LDA run on AlB2N3 in Imm2, orthorhombic, at 10 GPa finished: average volume per atom = 6.9 Å^3/atom
r2SCAN run on La3CuAu in Cmcm, orthorhombic finished: nearest-neighbour bond length d(La–Cu) = 3.13 Å, nearest-neighbour bond length d(La–Au) = 3.18 Å
r2SCAN with HSE06 band edges run on Al2Si2O7 in C2/c, monoclinic (remark: only lower bounds) finished: p-type Fermi-level pinning energy relative to the valence band maximum = 1.20 eV, n-type Fermi-level limit below the conduction band edge = 1.59 eV
MACE-MPA-0+D3(BJ) (machine-learned potential) run on ordered CsRbTe0.5Se0.5 in Aem2, orthorhombic finished: arithmetic mean of the Voigt and Reuss shear moduli = 6.61 GPa, E_Hill = 17.48 GPa, ω_max(Γ) of the simulation cell = 97.95 cm-1, energy difference ΔE with respect to the Imma ordered configuration = 0.359 meV/atom, polycrystalline Poisson's ratio ν (Hill average) = 0.323, longitudinal wave velocity of the polycrystalline aggregate = 2.642 km/s
MACE-MPA-0 (machine-learned potential) run on ordered Ba0.25Ca0.75PAs in Cm, monoclinic finished: formation energy = -0.69 eV/atom
r2SCAN run on AuAlSn in P4/nmm, tetragonal finished: electric field gradient Vzz at Al = 1.18 ×10²¹ V/m², electric field gradient asymmetry η at the aluminum nucleus = 0.00, absolute value of eQV_zz/h at the aluminum nucleus = 4.19 MHz, Al NQR frequency ν_NQR (highest line) = 1.26 MHz, electric field gradient Vzz at Sn = -4.71 ×10²¹ V/m², electric field gradient asymmetry η at the tin nucleus = 0.00
r2SCAN run on Sc4Pd2AgZn in R-3m, rhombohedral finished: scandium 3d occupation number per atom = 1.9, centre of gravity of the occupied Sc 3d states with respect to the Fermi energy = -1.95 eV, palladium 4d occupation number per atom = 9.3, centre of gravity of the occupied Pd 4d states with respect to the Fermi energy = -3.53 eV, silver 4d occupation number per atom = 9.7, centre of gravity of the occupied Ag 4d states with respect to the Fermi energy = -5.60 eV
HSE06 run on Mn2Cr3O12 in P21/c, monoclinic finished: calculated Eg = 2.38 eV